r2SCAN+U gives NiPtF6 in R-3, No. 148 (absolute temperature 600 K) a median free path (heat carriers) of 15 nm, a median speed (heat carriers) of 2.8 km/s and a median lifetime (heat carriers) of 5.0 ps.
r2SCAN+rVV10 predicts that MnSnTe2 in R-3m, No. 166 (absolute temperature 300 K) has a median free path (heat carriers) of 6.9 nm, a median speed (heat carriers) of 1.6 km/s and a median lifetime (heat carriers) of 4.0 ps.
DFT (r2SCAN) predicts that LiPdAlF6 in P-31c, No. 163 (absolute temperature 300 K) has a median free path (heat carriers) of 32 nm, a median speed (heat carriers) of 3.2 km/s and a median lifetime (heat carriers) of 8.1 ps.
r2SCAN+U predicts that O3-sodium chromite (absolute temperature 300 K) has a median free path (heat carriers) of 28 nm, a median speed (heat carriers) of 4.1 km/s and a median lifetime (heat carriers) of 6.2 ps.
DFT (r2SCAN) predicts that nalipoite (NaLi2PO4) (absolute temperature 300 K) has a median free path (heat carriers) of 21 nm, a median speed (heat carriers) of 3.9 km/s and a median lifetime (heat carriers) of 5.9 ps.
r2SCAN+rVV10 predicts that InSnSe in P-3m1, No. 164 (absolute temperature 600 K) has a median free path (heat carriers) of 15 nm, a median speed (heat carriers) of 1.5 km/s and a median lifetime (heat carriers) of 9.1 ps.
r2SCAN+U predicts that ZnAlCrO4 in Imma, No. 74 (absolute temperature 300 K) has a median free path (heat carriers) of 150 nm, a median speed (heat carriers) of 4.2 km/s and a median lifetime (heat carriers) of 30 ps.
DFT (r2SCAN) gives Ba2InO3Cl in P4/nmm, No. 129 (absolute temperature 300 K) a median free path (heat carriers) of 18 nm, a median speed (heat carriers) of 2.1 km/s and a median lifetime (heat carriers) of 8.7 ps.
DFT (r2SCAN) predicts that Ca2ScTaO6 in P21/m (at 300 K) has a median free path (heat carriers) of 19 nm, a median speed (heat carriers) of 3.2 km/s and a median lifetime (heat carriers) of 5.9 ps.
DFT (r2SCAN) predicts that SrMgSi in Pnma, No. 62 (absolute temperature 300 K) has a median free path (heat carriers) of 51 nm, a median speed (heat carriers) of 3.1 km/s and a median lifetime (heat carriers) of 14 ps.
DFT (r2SCAN) gives CaMg5S6 in C2/m, No. 12 (absolute temperature 300 K) a median free path (heat carriers) of 22 nm, a median speed (heat carriers) of 3.8 km/s and a median lifetime (heat carriers) of 4.8 ps.
DFT (r2SCAN) predicts that Ba4HfO6 in R-3c, No. 167 (absolute temperature 600 K) has a median free path (heat carriers) of 6.8 nm, a median speed (heat carriers) of 2.1 km/s and a median lifetime (heat carriers) of 3.1 ps.